DFT results

At the GGA-PBE level, PbGaSnH [P3m1] shows a unit cell volume of 87.41 Å³, a number of atoms in the cell of 4 and a volume per atom of 21.85 Å³.
According to GGA-PBEsol, lanthanum scandium oxide (LaScO₃) [P3m1] has a unit cell volume (5 atoms) of 67.77 Å³ and a volume per atom of 13.55 Å³.
At the r²SCAN level, YVH6 [C2/m] shows a unit cell volume (Z = 2) of 129.3 Å³.
At the GGA-PBEsol level, Sc₄O₅ [I4/m] shows a unit cell volume (18 atoms) of 205.2 Å³.
At the r²SCAN level, Pt₈KSi₈ [P422] shows a unit cell volume (Z = 1) of 319.6 Å³.
At the r²SCAN level, Ru₃AlZr₂ [P3̄m1] shows a unit cell volume of 95.92 Å³, a number of atoms in the cell of 6 and a volume per atom of 15.99 Å³.
At the r²SCAN level, ThCu2Bi2 [P-3m1] shows a unit cell volume (5 atoms) of 126.5 Å³.
According to r2SCAN+rVV10, Pa₃ThSb₅ [P6₃/mcm] has a unit cell volume of 494.3 Å³ and a number of atoms in the cell of 18.
According to GGA-PBEsol, Au3Cu [I4/mmm] has a unit cell volume (Z = 4) of 251.5 Å³.
According to GGA-PBEsol, Al5As2Sb3 [R3m] has a unit cell volume (hexagonal axes, 30 atoms) of 797.3 Å³.
According to TM, CsCl-type plutonium antimonide has a unit cell volume of 51.05 Å³ and a number of formula units Z of 1.
At the HSE level, Mg₂Cd₂STe₂Se [Amm2] shows a unit cell volume of 478.4 Å³ and a number of atoms in the cell of 16.
At the r2SCAN+rVV10 level, SnTi₃O₈ [Immm] shows a unit cell volume (Z = 2) of 258.5 Å³ and a volume per atom of 10.77 Å³.
According to PET-OMat-S (machine-learned potential), TaNSe [P2₁/c] has a unit cell volume of 177.3 Å³ and a number of atoms in the cell of 12.
At the PBE+D3(BJ) level, BAlAsBi [R3m] shows a unit cell volume (hexagonal axes) of 261.3 Å³ and a number of atoms in the cell of 12.
At the rev-vdW-DF2 level, W2SnS6 [P3m1] shows a unit cell volume of 174.1 Å³ and a number of atoms in the cell of 9.
At the r²SCAN level, GaLaCa₂S₅ [Pnma] shows a unit cell volume of 829.8 Å³, a number of formula units Z of 4 and a volume per atom of 23.05 Å³.
At the r²SCAN level, lithium borocarbide (LiBC) [I4₁md] shows a unit cell volume of 81.36 Å³ and a number of formula units Z of 4.
At the HISS+SOC level, ZnCo₂ZrHf [C2] shows a unit cell volume of 152.3 Å³ and a number of formula units Z of 2.
According to r²SCAN, SrSc2O4 [Cmcm] has a unit cell volume of 351.7 Å³ and a number of atoms in the cell of 28.
At the PET-OMat-S (machine-learned potential) level, Cu₃Ba₂ [R3̄m] shows a unit cell volume (hexagonal axes, 15 atoms) of 436.1 Å³ and a volume per atom of 29.07 Å³.
According to GGA-PBEsol, LiC2S2 [C2/m] has a unit cell volume (20 atoms) of 359.7 Å³.
At the PET-OMat-S (machine-learned potential) level, V2Pd [Fmmm] shows a unit cell volume (Z = 4) of 168.1 Å³.
According to r2SCAN+rVV10, ZrSe₂S [Pnma] has a unit cell volume (Z = 4) of 364.2 Å³ and a volume per atom of 22.76 Å³.
According to GGA-PBEsol, RhMn₃ [P4̄m2] has a unit cell volume (4 atoms) of 47.20 Å³.
According to GGA-PBEsol, CoRh₂Mo [Amm2] has a unit cell volume of 208.3 Å³ and a number of formula units Z of 4.
At the r²SCAN level, CsTl4F5 [R-3m] shows a unit cell volume (hexagonal axes, 30 atoms) of 677.4 Å³ and a volume per atom of 22.58 Å³.
At the GGA-PBEsol level, Fe₂Co₅ [C2/m] shows a unit cell volume (Z = 2) of 148.8 Å³.
At the PBE+D3(BJ) level, VAlTe₄ [P6̄m2] shows a unit cell volume of 150.6 Å³, a number of atoms in the cell of 6 and a volume per atom of 25.11 Å³.
At the r²SCAN level, SnHfO₄ [P4̄2₁m] shows a unit cell volume (Z = 2) of 148.3 Å³.
According to MACE-MPA-0 (a learned potential that was trained on PBE), at its own relaxed structure and not DFT's, heptachromium tricarbide (Cr₇C₃) [Pnma] has a unit cell volume (40 atoms) of 372.8 Å³.
According to HSE, Pd₅Ni [Cmmm] has a unit cell volume of 174.8 Å³ and a number of atoms in the cell of 12.